Q: What does r2SCAN give for Y2AlThN4H in I4/mcm?
A: The cell volume V (36 atoms) is 451.4 Å³.

Task: estimate the PBE result for Ta4Nb4C7P in Imm2.
Answer: volume of the unit cell (Z = 2) 390.3 Å³

Task: estimate the PBEsol result for Cd2Hg3S5 in R3m.
Answer: volume of the conventional unit cell (hexagonal axes) 757.0 Å³, number of atoms in the cell 30 and volume per atom 25.23 Å³

Q: What does PBE give for Y2GaAl3N6 in Cm?
A: The unit cell volume (24 atoms) is 313.1 Å³.

Q: What does r2SCAN give for TiMoNiGa5 in Pmm2?
A: The unit-cell volume (8 atoms) is 116.5 Å³.

Q: What does r2SCAN give for strontiofluorite (strontium fluoride)?
A: The cell volume is 194.2 Å³, the number of atoms in the cell is 12 and the volume per atom is 16.18 Å³.

Task: estimate the r2SCAN+rVV10 result for CuWNO6 in P-1.
Answer: unit cell volume (72 atoms) 843.8 Å³

Task: estimate the r2SCAN result for La2RhZn in Amm2.
Answer: unit cell volume (Z = 2) 205.3 Å³